DFT results

Al$_{3}$PtY$_{3}$ (C2/m) by r2SCAN -> cell volume (Z = 4) 647.9 Å³, volume per atom 23.14 Å³
GaNi$_{5}$Se$_{8}$ (F$\bar{4}$3m) by r2SCAN -> cell volume (Z = 4) 1054 Å³
Au$_{2}$InSb$_{2}$Sn (P$\bar{4}$m2) by r2SCAN -> cell volume (Z = 1) 154.3 Å³, volume per atom 25.72 Å³
Ag3TlZrS4 (P-43m) by r2SCAN -> cell volume 246.3 Å³, number of formula units Z 1
CaMgNb2B8 (Immm) by HSEsol -> cell volume (Z = 2) 234.6 Å³
C$_{8}$MoNbTa$_{2}$Ti$_{4}$ (Pm) by PBEsol -> cell volume 165.8 Å³, number of formula units Z 1, volume per atom 10.36 Å³
mullite-type Bi$_{2}$Fe$_{4}$O$_{9}$ by r2SCAN -> cell volume 406.5 Å³, number of atoms in the cell 30
Na2InSbBr6 (R3) by r2SCAN -> cell volume (hexagonal axes) 1005 Å³, number of formula units Z 3
L10 MnNi by PBEsol -> cell volume 23.63 Å³, number of atoms in the cell 2
cubic BH$_{4}$Rb (F$\bar{4}$3m) by optB88-vdW -> cell volume 326.2 Å³, number of formula units Z 4, volume per atom 13.59 Å³
Bi$_{3}$La$_{3}$Se$_{2}$TeY$_{3}$ (Cm) by PET-MAD-S 1.6 (machine-learned potential) -> cell volume (24 atoms) 742.9 Å³
GaGe$_{2}$SrZn (I$\bar{4}$m2) by HSE06 -> cell volume (10 atoms) 215.5 Å³
Ge4SeTe3 (Cmmm) by r2SCAN -> cell volume 408.5 Å³, number of formula units Z 2
ordered In$_{0.2}$Ga$_{0.8}$As (R3m) by PBEsol -> cell volume (hexagonal axes) 712.3 Å³, number of atoms in the cell 30
AlPO4 (Cmcm) by SOGGA11 -> cell volume 245.2 Å³, number of atoms in the cell 24
BiLi$_{2}$O$_{6}$P (R3) by PET-OMAD-S+D3(BJ) (machine-learned potential) -> cell volume (hexagonal axes, Z = 3) 295.9 Å³
Pd$_{2}$PtZr (P4/mmm) by HSE06 -> cell volume 63.82 Å³, number of atoms in the cell 4
Pt$_{6}$ScTa (P4/mmm) by r2SCAN -> cell volume (8 atoms) 125.6 Å³
AsYZr (P4/nmm) by r2SCAN-L -> cell volume 134.1 Å³, number of formula units Z 2
K$_{3}$Sc$_{7}$Se$_{15}$Zr$_{3}$ (Cm) by PBEsol -> cell volume (Z = 2) 1390 Å³, volume per atom 24.83 Å³
Bi4Te2S (C2/m) by rev-vdW-DF2 -> cell volume (Z = 2) 455.7 Å³
Cu2Nb8O21 (C2/m) by HSE06 -> cell volume 675.8 Å³, number of formula units Z 2
CsO$_{8}$PSb$_{2}$ (C2/m) by r2SCAN -> cell volume (Z = 8) 1561 Å³, volume per atom 16.26 Å³
ordered Mg$_{0.2}$Hg$_{0.4}$Cd$_{0.4}$Te (R3m) by PET-OMAD-S (machine-learned potential) -> cell volume (hexagonal axes, 60 atoms) 2053 Å³